Computed values

According to DFT (PBEsol), Hf2WSi3C6 (space group P3m1, trigonal) has a unit cell volume (Z = 1) of 149.3 Å³.
At the HSE06 hybrid DFT level, Zr2AuAg (space group Cmmm) (remark: doubtful: it relaxed to a cell whose proportions differ from the given one's by over 8%) shows a volume of the conventional unit cell of 157.7 Å³ and a number of formula units Z of 2.
According to r²SCAN+rVV10, ScNbOSe3 (space group R-3m, rhombohedral) has a unit cell volume (hexagonal axes, 36 atoms) of 681.1 Å³ and a volume per atom of 18.92 Å³.
According to r2SCAN meta-GGA, YScSn6 (space group Fm-3m, cubic) has a conventional cell volume of 805.8 Å³ and a number of formula units Z of 4.
At the HSEsol level, Ca3AgIn2 (space group P4/mmm, tetragonal) shows a unit cell volume of 160.7 Å³ and a number of atoms in the cell of 6.
According to r²SCAN+rVV10, TiHg (space group P4/nmm, tetragonal) has a unit cell volume of 74.72 Å³ and a number of formula units Z of 2.
At the SG4 level, Li2ZnBr3Cl (space group Cm, monoclinic) shows a unit cell volume of 367.6 Å³, a number of formula units Z of 2 and a volume per atom of 26.26 Å³.
At the MACE-MPA-0 (machine-learned potential) level, AuFeC2O6 (space group R-3) (remark: not the ground state; doubtful: it relaxed to a cell whose proportions differ from the given one's by over 8%) shows a unit-cell volume (hexagonal axes) of 353.6 Å³ and a number of formula units Z of 3.
According to r²SCANh, Ca15Mg(SeO3)16 (space group P1, triclinic) has a volume of the unit cell of 1118 Å³ and a number of atoms in the cell of 80.
At the r²SCAN+U level, molybdenum trioxide (space group P31c, trigonal) shows a unit cell volume (Z = 4) of 199.7 Å³.
According to MACE-MPA-0 (machine-learned potential), cesium nickel chloride (space group R-3m, rhombohedral) has a volume of the conventional unit cell (hexagonal axes, Z = 9) of 1206 Å³ and a volume per atom of 26.80 Å³.
At the HSE06+D3 level, chalcopyrite BeSiAs2 shows a cell volume V of 289.9 Å³ and a number of atoms in the cell of 16.